r2SCAN predicts that CaN2Si in P41212 has a volume of the unit cell of 198.1 Å³ and a number of formula units Z of 4.

PBEsol predicts that FeO6Sr2Te in I4/m has a unit-cell volume of 253.2 Å³, a number of formula units Z of 2 and a volume per atom of 12.66 Å³.

PBEsol gives CoNiPtRu in Pmmm (remark: not the ground state) a conventional cell volume (Z = 1) of 49.41 Å³.

MACE-MPA-0 (machine-learned potential) predicts that NiSi3TiZr in Pm has a cell volume V of 91.58 Å³ and a number of atoms in the cell of 6.